Computed values

We ran DFT (r2SCAN) on B2AsP (I-42d, #122) and found that its unit-cell volume is 202.1 Å³, its number of formula units Z is 4 and its volume per atom is 12.63 Å³.

When Cd4SSe3 (Cm) is calculated with SevenNet-l3i5 (machine-learned potential), the unit-cell volume is 464.1 Å³ and the number of formula units Z is 2.

We ran DFT (PBE) on CaPtSi (P63/mmc, #194) and found that its unit-cell volume (Z = 2) is 127.6 Å³.

We ran DFT (PBEsol) on Cu4Hg2SnGeSe8 (Amm2, #38) and found that its unit-cell volume is 753.3 Å³ and its number of formula units Z is 2.

When Mg2ZnBe3As3H3 (R3, #146) is calculated with hybrid DFT (HSE06), the unit-cell volume (hexagonal axes, Z = 3) is 481.9 Å³.

When WRu2Cu (Pmmm, #47) is calculated with DFT (PBEsol), the unit-cell volume is 54.17 Å³ and the number of atoms in the cell is 4.

When AlWCO (P3m1, #156) is calculated with LAK, the unit-cell volume (Z = 1) is 47.49 Å³.

When SrRhGe3 (I4mm) is calculated with DFT (r2SCAN), the unit-cell volume is 201.3 Å³ and the number of formula units Z is 2.